1. Sc3.75Mn1.25Ge3 (space group P63/mcm), random alloy: r2SCAN formation energy -0.71 eV/atom
2. orthorhombic C6H7NO3S (space group Pca21): r²SCAN+rVV10 quadrupole coupling size (S) 2.82 MHz, highest NQR line (S) 1.49 MHz
3. Tl2LiAgThO4 (space group Cm): PBEsol0+SOC lowest optical phonon at the zone centre (negative if imaginary) 44.56 cm⁻¹
4. monoclinic CuCdAlS3 (space group Cm): PBEsol lowest optical phonon at the zone centre (negative if imaginary) 58.77 cm⁻¹
5. cubic barium zirconate (space group Pm-3m): r2SCAN bulk modulus 163 GPa
6. AgZn2GaSe4 (space group I-42m), Ag on Zn's site: HSE06 transition level above valence band (0/-1) 0.44 eV, transition level below conduction band (0/-1) 1.40 eV
7. monoclinic C9H11NO3S (space group P21/m): r²SCAN+rVV10 mean Bader charge (C) 0.40 e, mean Bader charge (H) 0.10 e, mean Bader charge (O) -1.17 e, mean Bader charge (N) -1.28 e, mean Bader charge (S) 0.06 e
8. monoclinic Ta12WO33 (space group C2): r2SCAN theoretical non-polar reference's band gap 0.81 eV